Calculated properties

compound & space group & theory & remark & result \\
\hline
F$_{10}$Mg$_{3}$Tl$_{4}$ & I4/mmm & HSE06+D3 & - & net moment 0.00 μB per formula unit \\
Cl$_{2}$OSe & Pnma & r2SCAN+D4 & - & total spin moment 0.00 μB/formula unit \\
S$_{3}$SiTl$_{2}$ & C2/m & r2SCANh & - & magnetic moment 0.00 μB per formula unit \\
HgMnNi$_{2}$ & Fm$\bar{3}$m & GGA-PBE & another spin order may be lower & magnetic moment per formula unit 4.58 μB \\
As$_{4}$Cu$_{6}$Mg$_{2}$Na$_{4}$S$_{12}$Se & I$\bar{4}$2m & r²SCAN & - & magnetic moment 0.00 μB/formula unit \\
Co$_{4}$GeLa$_{2}$N$_{2}$Si & Amm2 & LDA & another spin order may be lower & net magnetic moment per formula unit 1.88 μB \\
NiZrO3 & R-3 & GGA-PBEsol & - & total spin moment per formula unit 0.00 μB \\
La$_{2}$Mo$_{2}$O$_{7}$ & Pnnm & r2SCAN+U & - & total magnetic moment 0.00 μB/formula unit \\
Fe$_{3}$Hf$_{2}$Sn & P6$_{3}$/mmc & r2SCAN+SOC & other calculations of this phase find no net moment & net magnetic moment 4.54 μB per formula unit \\
BiLi$_{2}$Pd & F$\bar{4}$3m & r²SCAN & - & net moment 0.00 μB per formula unit \\
CaO$_{6}$V$_{3}$ & P4$_{2}$/nmc & r2SCAN+U & - & total magnetic moment 5.0 μB per formula unit \\
B$_{4}$WY & Pbam & r2SCAN+rVV10 & - & net moment 0.00 μB per formula unit \\